Computed values

| Compound | Symmetry | Method | Result |
|---|---|---|---|
| C26H12N4S2 | P-1 | r²SCAN+rVV10 | electron density of states mass 3.8 m_e; effective density of conduction states at 300 K 1.9e+20 per cm³; distance to the next conduction band 2.23 eV; hole mass 3.5 m_e; hole density of states mass 4.6 m_e; effective density of valence states at 300 K 2.5e+20 per cm³ |
| NaBi2ScO6 | R3 | r2SCAN meta-GGA | electron density of states mass 0.53 m_e; effective density of conduction states at 300 K 9.6e+18 per cm³; distance to the next conduction band 3.69 eV; hole mass 1.8 m_e; hole density of states mass 6.2 m_e; effective density of valence states at 300 K 3.9e+20 per cm³ |
| Na4TeO5 | P-1 | r2SCAN meta-GGA | electron density of states mass 0.47 m_e; effective density of conduction states at 300 K 8e+18 per cm³; distance to the next conduction band 1.81 eV; hole mass 19 m_e; hole density of states mass 17 m_e; effective density of valence states at 300 K 1.7e+21 per cm³ |
| TlCoTiS3 | P2_1/m | r2SCAN meta-GGA | electron density of states mass 3.7 m_e; effective density of conduction states at 300 K 1.8e+20 per cm³; distance to the next conduction band of its spin 0.04 eV; hole mass 2.7 m_e; hole density of states mass 3.7 m_e; effective density of valence states at 300 K 1.8e+20 per cm³ |
| CsCu2AtCl2 | P21/m | r²SCAN+rVV10 | electron density of states mass 0.36 m_e; effective density of conduction states at 300 K 5.4e+18 per cm³; distance to the next conduction band 1.33 eV; hole mass 6.5 m_e; hole density of states mass 5.6 m_e; effective density of valence states at 300 K 3.3e+20 per cm³ |
| RbCoUN3 | P21/m | r2SCAN meta-GGA | electron density of states mass 13 m_e; effective density of conduction states at 300 K 1.2e+21 per cm³; distance to the next conduction band of its spin 0.01 eV; hole mass 2.9 m_e; hole density of states mass 4.1 m_e; effective density of valence states at 300 K 2.1e+20 per cm³ |
| Bi4MgTe7 | P-3m1 | r²SCAN+rVV10 | electron density of states mass 0.29 m_e; effective density of conduction states at 300 K 3.9e+18 per cm³; distance to the next conduction band 0.15 eV; hole mass 0.37 m_e; hole density of states mass 0.33 m_e; effective density of valence states at 300 K 4.8e+18 per cm³ |
| RaPu(PO4)2 | C2/c | r2SCAN meta-GGA | electron density of states mass 16 m_e; effective density of conduction states at 300 K 1.6e+21 per cm³; distance to the next conduction band of its spin 0.00 eV; distance to the conduction bottom of the other spin 0.95 eV; hole mass 24 m_e; hole density of states mass 11 m_e |